Simulation summary

crystal & space group & functional & result \\
\hline
orthorhombic Pd$_{8}$Ge & Cmmm, No. 65 & DFT-r2SCAN & unit-cell volume 277.4 Å³; number of formula units Z 2 \\
orthorhombic Fe$_{2}$Ni$_{2}$Ir & Pmmn, No. 59 & DFT-r2SCAN & unit-cell volume (Z = 16) 960.8 Å³ \\
rhombohedral Hg$_{5}$Te$_{4}$Se & R3m, No. 160 & r2SCAN+rVV10 & unit-cell volume (hexagonal axes) 1007 Å³; number of formula units Z 3 \\
Mg3La3CuAu2Zn3 & Imm2 & PET-OMat-S (machine-learned potential) & unit-cell volume 534.1 Å³; number of formula units Z 2 \\
DyCl3 & C2/m & r2SCAN+rVV10 & unit-cell volume 476.3 Å³; number of atoms in the cell 16; volume per atom 29.77 Å³ \\
cubic K$_{4}$Cl$_{3}$F & Pm$\bar{3}$m, No. 221 & DFT-PBEsol & unit-cell volume (Z = 1) 223.7 Å³ \\
monoclinic Cs$_{2}$Mg(SO$_{4}$)$_{2}$·6H$_{2}$O & P2$_{1}$/c, No. 14 & DFT-r2SCAN & unit-cell volume 725.4 Å³; number of formula units Z 2 \\
orthorhombic MgRuO$_{4}$ & Pnc2, No. 30 & SevenNet-0 (machine-learned potential) & unit-cell volume (Z = 2) 132.6 Å³ \\